1. tetragonal BeGeP2 [I-42d], point defect Be_{Ge}, in the growth that favours it most: r2SCAN with HSE06 band edges (remark: further charges may be stable) formation energy (charge -1, Fermi level at VBM) 2.20 eV, formation energy (charge -2, Fermi level at VBM) 2.46 eV